Cu5Ag5Sn2 (space group Pmmm)
functional: PBEsol
heat of formation: 0.0 eV per atom

tetragonal Ir₃NiSr₂Si₄ (space group P4̄m2, No. 115)
functional: r²SCAN
EFG tensor eigenvalue V_zz for Sr: 3.07 ×10²¹ V/m²
asymmetry parameter of the electric field gradient at Sr: 0.37
size of the Sr NMR quadrupolar coupling C_Q: 22.7 MHz
max. NQR freq. (Sr): 3.73 MHz
EFG tensor eigenvalue V_zz for Ni: -1.17 ×10²¹ V/m²
asymmetry parameter of the electric field gradient at Ni: 0.00

walstromite (Ca₂BaSi₃O₉)
functional: r²SCAN
shear modulus μ: 44.2 GPa
modulus of elasticity in tension: 113 GPa
Poisson's ratio σ: 0.28
ρ: 3.71 g/cm³
hydrostatic bulk modulus: 85.7 GPa
universal anisotropy factor A_U: 0.39
experiment: density = 3.67 g/cm³ (walstromite, given as specific gravity)

triclinic LiCrVP₂O₁₀H₂ (space group P1, No. 1)
functional: r²SCAN+U
energy above hull (E_hull): 6 meV/atom
ρ: 3.21 g/cm³

monoclinic AlLiSiGeO₆ (space group P2, No. 3), +1% biaxial strain in the (010) plane, other dimensions held
functional: TASK
average electron effective mass: 0.61 m₀

orthorhombic Cr₂EuCeO₆ (space group Imm2, No. 44)
functional: HSE06
largest unsigned sphere-projected magnetic moment among europium sites: 5.97 μB
largest unsigned sphere-projected magnetic moment among chromium sites: 2.39 μB
largest unsigned sphere-projected magnetic moment among cerium sites: 0.89 μB

orthorhombic Sn₂PtMg₈ (space group Immm, No. 71)
functional: r²SCAN
real part of the relative permittivity at 633 nm: -3.0
imaginary part of the dielectric constant at a wavelength of 633 nm: 43

amorphous Ge11Si5Te68Se16
functional: r²SCAN+rVV10
remark: a learned potential made the glass
mass density: 5.171 g/cm³
modulus of elasticity in tension: 17.916 GPa
mean coordination: 2.407
avg. bond length: 2.637 Å
ΔE_form: 0.006 eV per atom

monoclinic C₉H₇ClO₂ (space group P2₁/c, No. 14)
functional: r²SCAN+rVV10
heat of formation: 0.0 eV per atom

orthorhombic Pt₃RhMg (space group Cmcm, No. 63)
functional: r²SCAN
DOS(E_F) (with SOC): 0.73 per eV per atom
spin-orbit-corrected cohesive energy E_coh: 4.88 eV per atom

orthorhombic BaO₂ (space group Cmcm, No. 63)
functional: r²SCAN
calculated smallest valence-to-conduction band gap at the same k-point: 3.113 eV

tetragonal Ni₂PtFe₃ (space group P4/mmm, No. 123), (110) slab, 7.3 Å film
functional: LDA
average DOS within approximately ±0.2 eV of the Fermi level: 1.127 states/eV per atom
largest local spin magnetic moment μ_spin: 3.072 μB

monoclinic TaAlO₄ (space group C2/m, No. 12), aluminum antisite on the tantalum site, in the growth that favours it most
functional: r²SCAN with HSE06 band edges
defect formation energy ΔH_D,q (q = +2, E_F = E_V): 1.93 eV
defect formation energy ΔH_D,q (q = +1, E_F = E_V): 1.99 eV
defect formation energy ΔH_D,q (q = 0, E_F = E_V): 3.97 eV
defect formation energy ΔH_D,q (q = -1, E_F = E_V): 5.03 eV
defect formation energy ΔH_D,q (q = -2, E_F = E_V): 7.70 eV

orthorhombic Mn₂BaO₃ (space group Immm, No. 71)
functional: r²SCAN
bulk modulus B: 114 GPa

monoclinic IrInCu₂O₆ (space group C2/c, No. 15)
functional: r²SCAN+U
EFG tensor eigenvalue V_zz for Cu: -9.67 ×10²¹ V/m²
asymmetry parameter of the electric field gradient at Cu: 0.86
size of the Cu NMR quadrupolar coupling C_Q: 51.4 MHz
max. NQR freq. (Cu): 28.7 MHz
EFG tensor eigenvalue V_zz for In: 9.88 ×10²¹ V/m²
asymmetry parameter of the electric field gradient at In: 0.21

Pd2Zn (space group Pnma)
functional: r²SCAN
atomic volume: 14 Å³ per atom

rhombohedral UO₂F₂ (space group R3̄m, No. 166)
functional: r²SCAN+rVV10 and r²SCAN
Fröhlich polaron coupling constant for holes: 7.17
average LO phonon energy: 52 meV

rhombohedral Ni₆Ca₂SiB (space group R3̄m, No. 166)
functional: r²SCAN
EFG tensor eigenvalue V_zz for Ca: -0.19 ×10²¹ V/m²
asymmetry parameter of the electric field gradient at Ca: 0.00
size of the Ca NMR quadrupolar coupling C_Q: 0.189 MHz
max. NQR freq. (Ca): 0.040 MHz
EFG tensor eigenvalue V_zz for Ni: -1.67 ×10²¹ V/m²
asymmetry parameter of the electric field gradient at Ni: 0.19

ScCoSb (space group F-43m)
functional: r²SCAN
Sc 3d contribution to N(E_F) in states per eV per Sc atom: 0.77
Co 3d contribution to N(E_F) in states per eV per Co atom: 1.74
Sb 5s contribution to N(E_F) in states per eV per Sb atom: 0.019
Sb 5p contribution to N(E_F) in states per eV per Sb atom: 0.38

TaN(112̄0) [P6̄2m] on top of tetragonal Ba₂ZrO₄(001)
functional: r²SCAN+rVV10
closest atomic contact across the interface: 3.01 Å

monoclinic AgK₂SbBr₆ (space group P2₁/c, No. 14)
functional: r²SCAN+rVV10
K 3p electron count per atom (filled states): 6.0
band center ε_3p − E_VBM of occupied K states: -13.17 eV
Ag 4d electron count per atom (filled states): 9.9
band center ε_4d − E_VBM of occupied Ag states: -2.84 eV
Sb 5s electron count per atom (filled states): 2.0
band center ε_5s − E_VBM of occupied Sb states: -8.21 eV

tetragonal Sc₇ZrAs₄ (space group I4̄2m, No. 121)
functional: PET-OMat-S (machine-learned potential)
remark: without LO-TO splitting
maximum zone-center phonon frequency (no LO-TO splitting): 301 cm^-1

cubic Rh(100) on top of orthorhombic CaZrO₃(010), fit 2
functional: r²SCAN+rVV10
remark: this method failed a lab check: work of separation
ideal work of separation (W_sep): 1.68 J m-2

rhombohedral BaTlSBr (space group R3m, No. 160)
functional: r²SCAN+rVV10
average electron effective mass: 0.74 m₀

trigonal KFeS₂O₈ (space group P3̄, No. 147)
functional: r²SCAN+U
electron density-of-states effective mass: 15 m₀
conduction-band effective DOS at 300 K: 1.5e+21 cm^-3
spacing of the two lowest conduction bands in the spin channel of the CBM: 0.00 eV
hole effective mass: 6.5 m₀
density of states effective mass of holes: 7.3 m₀
effective DOS N_v (T = 300 K): 5e+20 cm^-3

cubic RuCoNb₆ (space group Pm3̄, No. 200)
functional: r²SCAN
remark: metallic, and in good metals electrons carry most of the heat
K/G: 2.62
speed of longitudinal sound waves: 5.86 km s⁻¹
shear-wave speed c_s: 2.94 km s⁻¹
average acoustic velocity: 3.30 km s⁻¹
θ_D: 385 K
κ_min: 1.0 W/(m·K)

trigonal Ca₂SrP₂ (space group P3̄m1, No. 164), hydrogen interstitial defect, in the growth that favours it most
functional: r²SCAN+rVV10 with HSE06 band edges
remark: further charges may be stable
defect formation enthalpy with the Fermi energy at midgap: 1.11 eV

orthorhombic ordered Hf₀.₅Ti₀.₅ (space group Cmcm, No. 63)
functional: r²SCAN
bare Drude plasma energy: 3.22 eV
minimum unscreened plasma energy over polarizations: 3.06 eV
lowest volume plasmon energy E_p: 16.71 eV
plasmonic figure of merit −ε′/ε″ at 633 nm: 0.11
absorptance averaged over the solar spectrum in the opaque limit: 40 %
VLT (10 nm film): 19 %

monoclinic BiSc₆As₂Se₃ (space group C2/m, No. 12)
functional: r²SCAN
imaginary part of the interband dielectric function at 0.5 eV: 42
imaginary part of the interband dielectric function at 0.75 eV: 15
imaginary part of the interband dielectric function at 1 eV: 6.8
imaginary part of the interband dielectric function at 1.25 eV: 6.1
imaginary part of the interband dielectric function at 1.5 eV: 6.3
imaginary part of the interband dielectric function at 2 eV: 7.1

orthorhombic Ti₂O (space group Cmcm, No. 63)
functional: SCAN
remark: doubtful: it includes the strain energy of another functional's geometry
heat of formation: -2.0 eV per atom

rhombohedral W₄Sr₉O₂₁ (space group R3̄c, No. 167)
functional: r²SCAN
ρ: 6.18 g/cm³
energy above the lowest-energy combination of other phases: 53 meV/atom
cohesive energy of the solid: 6.09 eV per atom

tetragonal Ga₃CuAs₂Te₂ (space group P4̄m2, No. 115), magnesium replacing gallium, site 2f at 0.5 0.5 0.27, in the growth that favours it most
functional: r²SCAN+rVV10 with HSE06 band edges
defect formation energy ΔH_D,q (q = 0, E_F = E_V): 0.80 eV
defect formation energy ΔH_D,q (q = -1, E_F = E_V): 0.83 eV